r²SCAN with hybrid band edges gives amorphous Ga0.6Ca0.4O1.11N0.12 on GaN (remark: a learned potential made the glass; this method failed a lab check: barrier for electrons) an electron barrier of 0.623 eV.